Computed values

With DFT (r2SCAN), we obtain for orthorhombic SnFeMn$_{3}$As (Pmm2, No. 25) a total spin moment per formula unit of 5.79 μB.

With WC, we obtain for rhombohedral Ni$_{3}$Pd$_{4}$ (R$\bar{3}$m, No. 166) (remark: other calculations of this phase find no net moment) a total spin moment per formula unit of 3.53 μB.

Calculations on cubic InPtLu (F$\bar{4}$3m, No. 216) with DFT (r2SCAN) yield a total spin moment per formula unit of 0.00 μB.

Calculations on monoclinic LaBS$_{3}$ (P2$_{1}$, No. 4) with r2SCANh yield a total spin moment per formula unit of 0.00 μB.

With r2SCAN+U, we obtain for orthorhombic MnBe$_{2}$O$_{3}$ (Aea2, No. 41) a total spin moment per formula unit of 0.00 μB.

Calculations on tetragonal TaNdSbO (P4/nmm, No. 129) with PBEsol+SOC (remark: another spin order may be lower) yield a total spin moment per formula unit of 2.72 μB.

With PBEsol+SOC, we obtain for cubic Au$_{2}$MnMg (Fm$\bar{3}$m, No. 225) a total spin moment per formula unit of 4.07 μB.

Calculations on tetragonal Mn$_{5}$WSc$_{4}$ (P4/mmm, No. 123) with rev-vdW-DF2+SOC (remark: another spin order may be lower) yield a total spin moment per formula unit of 5.06 μB.

Calculations on hexagonal Be$_{2}$Au (P6$_{3}$/mmc, No. 194) with DFT (r2SCAN) yield a total spin moment per formula unit of 0.00 μB.

Calculations on triclinic AsTeS$_{2}$ (P1, No. 1) with DFT (r2SCAN) yield a total spin moment per formula unit of 0.00 μB.

With DFT (r2SCAN), we obtain for cubic Pd$_{8}$Er$_{3}$Sb$_{4}$ (Fm$\bar{3}$m, No. 225) (remark: 4f moments left out) a total spin moment per formula unit of 0.00 μB.

Calculations on cubic Fe$_{3}$S$_{4}$ (Fd$\bar{3}$m, No. 227) with DFT (PBE) yield a total spin moment per formula unit of 1.97 μB.

With MS-PBEl, we obtain for tetragonal PbMnSc (P4/nmm, No. 129) (remark: another spin order may be lower) a total spin moment per formula unit of 3.54 μB.

With r2SCAN+rVV10, we obtain for hexagonal FeCl$_{2}$ (P$\bar{6}$m2, No. 187) a total spin moment per formula unit of 0.00 μB.

Calculations on Ta2CrCo (Fm-3m) with DFT (PBEsol) (remark: another spin order may be lower) yield a total spin moment per formula unit of 1.06 μB.

With r2SCAN+rVV10, we obtain for rock-salt CsCl (Fm$\bar{3}$m, No. 225) a total spin moment per formula unit of 0.00 μB.

Calculations on orthorhombic BeSe$_{2}$C$_{2}$N$_{2}$ (Fdd2, No. 43) with r2SCAN+rVV10 yield a total spin moment per formula unit of 0.00 μB.

Calculations on orthorhombic VSi$_{2}$C$_{3}$ (Cmc2$_{1}$, No. 36) with DFT (r2SCAN) (remark: another spin order may be lower) yield a total spin moment per formula unit of 1.00 μB.

Calculations on cubic Cr$_{2}$MoV (F$\bar{4}$3m, No. 216) with DFT (r2SCAN) yield a total spin moment per formula unit of 0.1 μB.

With DFT (r2SCAN), we obtain for orthorhombic Ta$_{10}$As$_{3}$Se$_{2}$ (Cmme, No. 67) a total spin moment per formula unit of 0.00 μB.

Calculations on rhombohedral Ga$_{2}$CoFe$_{4}$ (R$\bar{3}$m, No. 166) with DFT (r2SCAN) yield a total spin moment per formula unit of 11.41 μB.

Calculations on orthorhombic Sr$_{3}$O$_{5}$C (Pnma, No. 62) with DFT (r2SCAN) yield a total spin moment per formula unit of 0.00 μB.

Calculations on orthorhombic Cu$_{26}$Ba$_{3}$O$_{16}$ (C222, No. 21) with r2SCAN+U yield a total spin moment per formula unit of 0.00 μB.

With DFT (r2SCAN), we obtain for tetragonal Hg$_{2}$SeS (P$\bar{4}$m2, No. 115) a total spin moment per formula unit of 0.00 μB.

With r2SCAN+rVV10, we obtain for tetragonal SnBeP$_{2}$ (P$\bar{4}$m2, No. 115) a total spin moment per formula unit of 0.00 μB.

With r2SCAN+U, we obtain for A-site-ordered perovskite Cr$_{4}$Cu$_{3}$BiO$_{12}$ a total spin moment per formula unit of 0.00 μB.

Calculations on tetragonal Cd$_{4}$Rh$_{2}$Cs$_{2}$Br (P4/mmm, No. 123) with DFT (r2SCAN) yield a total spin moment per formula unit of 0.00 μB.

Calculations on tetragonal SnFe$_{2}$PbO$_{6}$ (P4/mmm, No. 123) with DFT (LDA) (remark: another spin order may be lower) yield a total spin moment per formula unit of 4.59 μB.

With DFT (r2SCAN), we obtain for scheelite-type TcKO$_{4}$ a total spin moment per formula unit of 0.00 μB.

With r2SCAN+rVV10, we obtain for hexagonal Cu$_{2}$BaSi (P6$_{3}$/mmc, No. 194) a total spin moment per formula unit of 0.00 μB.

Calculations on cubic InPtBa$_{2}$O$_{6}$ (Fm$\bar{3}$m, No. 225) with DFT (r2SCAN) yield a total spin moment per formula unit of 1.0 μB.

Calculations on CaGaN (P4/nmm) with DFT (r2SCAN) yield a total spin moment per formula unit of 0.00 μB.